First-principles data

DFT (r2SCAN) run on TaMoC2 (space group P-6m2, hexagonal) (remark: without LO-TO splitting) finished: highest optical phonon frequency at Γ = 722 cm-1